{"formula": "CrTiTaO₆", "sg": "#102", "case": "start: r²SCAN", "xc": "spin-polarised G0W0 from r²SCAN (with PBEsol+U's spin-orbit coupling added)", "band gap by G0W0 from r2SCAN with spin-orbit coupling [eV]": 2.94, "splitting of the conduction edge between the spins by G0W0 from r2SCAN with spin-orbit coupling [eV]": 0.00, "margin from the conduction edge up to the lowest empty d level by G0W0 from r2SCAN with spin-orbit coupling [eV]": 0.00}